First-principles data

BaAg2SnS4 in I222, element: Ba; PBEsol, harmonic; ZPE (PBEsol): 28.9 meV atom⁻¹; S_vib (298 K, PBEsol): 316.8 J/(mol K); mean vibration frequency ⟨ω⟩ of barium atoms with the PBEsol functional: 75 cm⁻¹; mean force constant of Ba (PBEsol): 53 N/m